Task: estimate the DFT-r2SCAN result for FeCo2P3 (Pnma).
Answer: unit cell volume 268.6 Å³, number of atoms in the cell 24 and volume per atom 11.19 Å³

Task: estimate the PBE0 result for CsGeI3 (R3m).
Answer: unit cell volume (hexagonal axes) 677.8 Å³, number of formula units Z 3 and volume per atom 45.19 Å³

Task: estimate the DFT-PBE result for Cd2BiCl (R3m) (remark: doubtful).
Answer: unit cell volume (hexagonal axes, Z = 3) 439.5 Å³

Q: What does r2SCAN+rVV10 give for ordered Ga0.625In0.375P (P3m1)?
A: The unit cell volume (16 atoms) is 353.0 Å³.

Q: What does r2SCAN+rVV10 give for Cd2TeS (Pna21)?
A: The unit cell volume is 471.0 Å³, the number of formula units Z is 4 and the volume per atom is 29.44 Å³.

Task: estimate the r2SCAN+rVV10 result for PdSn4S3 (Pm).
Answer: unit cell volume 182.7 Å³ and number of formula units Z 1

Q: What does GFN1-xTB (tight binding) give for ordered Ga0.25Al0.75As0.75Sb0.25 (R3m)?
A: The unit cell volume (hexagonal axes) is 556.2 Å³ and the number of atoms in the cell is 24.

Task: estimate the DFT-r2SCAN result for VPt4 (Cmmm).
Answer: unit cell volume 297.6 Å³, number of formula units Z 4 and volume per atom 14.88 Å³

Task: estimate the r2SCAN+D3(BJ) result for wurtzite zinc(II) selenide (P63mc).
Answer: unit cell volume 89.52 Å³, number of formula units Z 2 and volume per atom 22.38 Å³

Q: What does r2SCAN+rVV10 give for CsSnCl3 (cesium trichlorostannate) (R3m)?
A: The unit cell volume (hexagonal axes) is 509.9 Å³ and the number of formula units Z is 3.

Task: estimate the DFT-HSE06 result for Cu3GeO5 (P-1).
Answer: unit cell volume (18 atoms) 198.2 Å³

Task: estimate the r2SCAN+U result for Sr4CuFe3O12 (Im-3m).
Answer: unit cell volume 456.0 Å³ and number of atoms in the cell 40